{"formula": "MgY6Ag", "sg": "P-6m2", "xc": "r²SCAN", "conventional cell volume [Å³]": 232.1, "number of atoms in the cell": 8}
{"formula": "ordered Mg0.5Zn0.5O", "sg": "R-3m", "xc": "PBEsol", "conventional cell volume (hexagonal axes, 12 atoms) [Å³]": 114.4}
{"formula": "Ga2AlAs3", "sg": "Imm2", "xc": "LDA", "conventional cell volume (12 atoms) [Å³]": 267.0}
{"formula": "MoCoGa", "sg": "F-43m", "xc": "r2SCAN+rVV10", "conventional cell volume (12 atoms) [Å³]": 172.4, "volume per atom [Å³]": 14.37}
{"formula": "Rb2IrBr4F2", "sg": "I4/mmm", "xc": "r2SCAN+rVV10", "conventional cell volume (Z = 2) [Å³]": 498.1, "volume per atom [Å³]": 27.67}
{"formula": "BaSr4Ca", "sg": "Amm2", "xc": "PET-OMAD-S (machine-learned potential)", "conventional cell volume (Z = 2) [Å³]": 613.4}
{"formula": "wurtzite beryllium selenide", "xc": "PBEsol", "conventional cell volume [Å³]": 67.73, "number of formula units Z": 2, "volume per atom [Å³]": 16.93}
{"formula": "cubic calcium metagermanate perovskite", "xc": "LDA", "conventional cell volume [Å³]": 51.63, "number of atoms in the cell": 5, "volume per atom [Å³]": 10.33}